First-principles data

FeAuTe4 [C2/m] by r²SCAN → width of the magnon spectrum 131 meV
Ba2CaAl2As4 [C2/m], Ba vacancy, in the growth that favours it most by r2SCAN+rVV10 with HSE06 band edges → formation energy with the Fermi level at midgap 1.17 eV
MgCd3TeSe3 [Cm] by GGA-PBEsol → electron effective mass m* 0.09 m_e
Mn2ScInO6 [R3], at 600 K by r2SCAN+U → frequency ω at which the normalized cumulative κ_L reaches 50% 70 cm⁻¹, frequency ω at which the normalized cumulative κ_L reaches 90% 184 cm⁻¹
Zn11I2O18 [P-3] by r²SCAN → net spin moment 0.00 μ_B/atom
Ru2C [Pnnm] by GGA-PBEsol → lowest optical phonon frequency at Γ (imaginary shown as negative) 109.9 cm⁻¹
Nb3Ru [Fm-3m], at 15 GPa by HSE → lowest optical phonon frequency at Γ (imaginary shown as negative) 224.2 cm⁻¹
La2TiNbN5 [Cmc21] by r²SCAN → mean Bader basin volume V_Bader of La 18.1 Å³, mean Bader basin volume V_Bader of Ti 8.1 Å³, mean Bader basin volume V_Bader of Nb 10.5 Å³, mean Bader basin volume V_Bader of N 14.1 Å³